With DFT (r2SCAN), we obtain for Ba<sub>2</sub>Au<sub>3</sub>Sn (Imm2) a states at the Fermi level of 0.47 per eV per atom.
Calculations on Rh4Ir5 (Immm) with DFT (r2SCAN) yield a states at the Fermi level of 0.95 per eV per atom.
Calculations on Tl<sub>3</sub>MnSb<sub>2</sub>Se<sub>6</sub> (C2/m) with r²SCAN+rVV10 yield a states at the Fermi level of 0.37 per eV per atom.
Calculations on BaIr2Al2 (P4/nmm) with DFT (r2SCAN) yield a states at the Fermi level of 0.43 per eV per atom.
With DFT (r2SCAN), we obtain for BaMgPt<sub>2</sub>Ga (I-4m2) a states at the Fermi level of 0.46 per eV per atom.
With DFT (r2SCAN), we obtain for LaHfAs<sub>2</sub> (R-3m) a states at the Fermi level of 0.40 per eV per atom.
Calculations on HfNiPdZn (F-43m) with DFT (r2SCAN) yield a states at the Fermi level of 0.54 per eV per atom.
With DFT (r2SCAN), we obtain for Mg<sub>3</sub>CrAu<sub>12</sub> (P4/mmm) a states at the Fermi level of 0.31 per eV per atom.
Calculations on Mg2Ir5CuB2 (P4/mbm) with DFT (r2SCAN) yield a states at the Fermi level of 0.38 per eV per atom.
With DFT (r2SCAN), we obtain for Y<sub>4</sub>Ni<sub>2</sub>Ru (C2/m) a states at the Fermi level of 0.69 per eV per atom.
With DFT (r2SCAN), we obtain for Cr<sub>3</sub>Ni (Pm-3n) a states at the Fermi level of 0.62 per eV per atom.
With DFT (r2SCAN), we obtain for MgNi<sub>14</sub>Cu (Amm2) a states at the Fermi level of 1.03 per eV per atom.
Calculations on LaMn<sub>4</sub>B<sub>4</sub> (P2/c) with DFT (r2SCAN) yield a states at the Fermi level of 0.48 per eV per atom.
With DFT (r2SCAN), we obtain for Zr<sub>4</sub>RhPd (P4/mcc) a states at the Fermi level of 1.20 per eV per atom.
With DFT (r2SCAN), we obtain for ZrCoIrZn (F-43m) a states at the Fermi level of 0.35 per eV per atom.
Calculations on Ti<sub>6</sub>PdSb<sub>2</sub> (P-62m) with DFT (r2SCAN) yield a states at the Fermi level of 0.78 per eV per atom.
Calculations on Sr5Ag4In (P4/mmm) with DFT (r2SCAN) yield a states at the Fermi level of 0.70 per eV per atom.
With DFT (r2SCAN), we obtain for Mg<sub>3</sub>Ag<sub>2</sub>Zn<sub>2</sub>P<sub>4</sub> (P-3m1) a states at the Fermi level of 0.090 per eV per atom.
Calculations on Ta2GaSb3 (P-4m2) with DFT (r2SCAN) yield a states at the Fermi level of 0.30 per eV per atom.
Calculations on LaScTaIr<sub>2</sub> (I-4m2) with DFT (r2SCAN) yield a states at the Fermi level of 0.71 per eV per atom.
Calculations on Ca<sub>2</sub>GaBi<sub>2</sub> (Cmc2<sub>1</sub>) with r²SCAN+rVV10 yield a states at the Fermi level of 0.14 per eV per atom.
With DFT (r2SCAN), we obtain for ordered Hf<sub>0.5</sub>Zr<sub>0.5</sub>Si (P2<sub>1</sub>/m) a states at the Fermi level of 0.21 per eV per atom.
Calculations on Hf<sub>4</sub>InSn (Cmmm) with DFT (r2SCAN) yield a states at the Fermi level of 0.74 per eV per atom.
Calculations on Mn2PdAu5 (Pbam) with DFT (r2SCAN) yield a states at the Fermi level of 0.42 per eV per atom.
With DFT (r2SCAN), we obtain for ScPdAgGa (F-43m) a states at the Fermi level of 0.48 per eV per atom.
With DFT (r2SCAN), we obtain for Sc<sub>5</sub>Ni<sub>4</sub>Cu (P4/mmm) a states at the Fermi level of 0.69 per eV per atom.
With DFT (r2SCAN), we obtain for La<sub>3</sub>Mg<sub>2</sub>Ag<sub>3</sub> (P6<sub>3</sub>/mcm) a states at the Fermi level of 0.81 per eV per atom.
Calculations on Sc<sub>3</sub>Mg<sub>2</sub>Zr<sub>2</sub> (Cmmm) with DFT (r2SCAN) yield a states at the Fermi level of 0.72 per eV per atom.
With DFT (r2SCAN), we obtain for ScTiNiCu (F-43m) a states at the Fermi level of 0.91 per eV per atom.
With DFT (r2SCAN), we obtain for Au<sub>5</sub>Ga<sub>2</sub>Bi<sub>2</sub> (P-1) a states at the Fermi level of 0.36 per eV per atom.
Calculations on Ti<sub>2</sub>MnNiRh<sub>2</sub>Al<sub>2</sub> (P-4m2) with DFT (r2SCAN) yield a states at the Fermi level of 0.36 per eV per atom.
Calculations on Sc3PdAl3Sn2 (P-62m) with DFT (r2SCAN) yield a states at the Fermi level of 0.45 per eV per atom.